Simulation summary

Pd_Ni at the NiSi(101)/Si(111) interface, sheet concentration of 1.95×10¹⁴ atoms/cm²; DFT-HSE06 (remark: a nearly equal site gives another shift; an idealized interface; the same calculation in r2SCAN failed its lab check); n-type SBH: 0.50 eV; barrier height for hole injection from the contact: 0.66 eV
NiMgLa4(210) slab in F-43m, treated as non-magnetic; DFT-PBEsol; surface formation energy: 0.96 J m⁻²